Computed values

Compound  Space group  Case  Functional  Remark  Result
hexagonal cobalt monoselenide  P6₃/mmc  -  PBEsol  -  elastic constant C13 111.6 GPa; elastic constant C33 257.6 GPa; elastic constant C44 37.41 GPa; Poisson's ratio (Hill average) 0.359; longitudinal speed of sound in a polycrystal 5.184 km/s; transverse speed of sound in a polycrystal 2.428 km/s
tetragonal W₂Co₉Ni  P4/mmm  -  r2SCAN  metallic, and in good metals electrons carry most of the heat  bulk over shear modulus 2.00; longitudinal sound speed 6.03 km/s; transverse sound speed 3.30 km/s; mean sound speed 3.68 km/s; Debye temperature 490 K; minimum lattice thermal conductivity 1.4 W/(m K)
orthorhombic Ge₃Sn₂SeTe₄  Imm2  +3% equibiaxial strain in (001), other strain components zero  SOGGA  -  calculated band gap 0.0 eV
TeSO4  Cc  -  r2SCAN  -  electron mass (at 6° from the normal to the bc plane) 0.54 m_e; electron mass (at 6° from c) 1.1 m_e; electron mass (along b) 3.9 m_e